Simulation summary

Cu3Al in P63/mmc by r2SCAN → total spin moment per formula unit 0.00 μB
Al2 Cr1 In1 in I4/mmm by r2SCAN → total spin moment per formula unit 0.00 μB
Ag2MgSiTe4 in I-42m by r2SCAN → total spin moment per formula unit 0.00 μB
CaFeO2 in P4/mmm by r²SCAN+U → total spin moment per formula unit 0.00 μB
Co1 Fe4 Ni1 Pt2 in Cm by r2SCAN (remark: another spin order may be lower) → total spin moment per formula unit 14.80 μB
Ba1 Mn2 Sb2 in I4/mmm by SCAN (remark: not the ground state) → total spin moment per formula unit 8.26 μB
MnCoIn in I4mm by WC (remark: another spin order may be lower) → total spin moment per formula unit 4.83 μB
Zn4Te3Se in P-43m by r²SCAN+rVV10 → total spin moment per formula unit 0.00 μB
C1 Cr1 N2 Nb2 in Immm by PBEsol+SOC → total spin moment per formula unit 0.00 μB
C1 Co1 Fe2 Lu1 in P4/mmm by r²SCAN+rVV10 (remark: another spin order may be lower) → total spin moment per formula unit 5.68 μB
Br2 H6 N2 Ni1 in Imm2 by r²SCAN+rVV10 → total spin moment per formula unit 0.00 μB
La1 Ni12 in I4/mmm by r2SCAN → total spin moment per formula unit 7.04 μB
S4 Sn1 V1 in Imma by r2SCAN (remark: another spin order may be lower) → total spin moment per formula unit 1.15 μB
Ni1 Pd2 Pt1 in P4mm by r2SCAN → total spin moment per formula unit 2.02 μB
Ba23Sr8PdO32 in P4/mmm by r²SCAN0 (remark: the magnetic order is undecided) → total spin moment per formula unit 2.00 μB
Nb1 O8 Ti1 V2 in P2/m by LDA (remark: another spin order may be lower) → total spin moment per formula unit 2.94 μB
Mo2 O9 Zn3 in P21/m by HSE06 → total spin moment per formula unit 0.00 μB
Cd1 Mn5 Te6 in C2/m by PBE (remark: another spin order may be lower) → total spin moment per formula unit 20.01 μB
In3NbS6 in P1 by r²SCAN+rVV10 (remark: the magnetic order is undecided) → total spin moment per formula unit 0.00 μB
As8 Ga31 Re1 Sb24 in Cm by r²SCAN+rVV10 → total spin moment per formula unit 0.00 μB
N3 Ta1 Th1 in Pnma by r²SCAN+rVV10 → total spin moment per formula unit 0.00 μB
Ge1 Nd2 Ni2 Si1 in P-6m2 by r²SCAN+SOC (remark: another spin order may be lower) → total spin moment per formula unit 6.84 μB
Ca2TiWO6 in P21/c by r²SCAN+U → total spin moment per formula unit 0.00 μB
Ir3 Ru3 V2 in P-6m2 by r2SCAN → total spin moment per formula unit 0.00 μB
Cu1 O12 P3 Ti2 in Cc by r²SCAN+U → total spin moment per formula unit 0.00 μB
CoFe in R-3m by AM05 → total spin moment per formula unit 4.08 μB
Cs1 Mo3 Te3 in P63/m by r2SCAN → total spin moment per formula unit 0.00 μB
PtGa2SiS6 in P-4 by r²SCAN+rVV10 → total spin moment per formula unit 0.00 μB
Co2 Hf1 In1 in Fm-3m by PBEsol (remark: other calculations of this phase find no net moment) → total spin moment per formula unit 1.03 μB
MnSiO3 in R-3 by DD-RSH-CAM → total spin moment per formula unit 0.00 μB
Ba3 O9 Sc1 Ti2 in Cmcm by r²SCAN+U → total spin moment per formula unit 0.00 μB
C2 In2 Mn3 Ru3 in P4mm by PBE (remark: another spin order may be lower) → total spin moment per formula unit 7.39 μB